Computed values

Compound & Space group & Method & Result \\
\hline
AgAs2Se2Br2 & No. 12 & r2SCAN+rVV10 & volume of the conventional unit cell 343.3 Å³; number of atoms in the cell 14 \\
A15 Zr3Au & - & GGA-PBEsol & unit cell volume 161.7 Å³; number of formula units Z 2 \\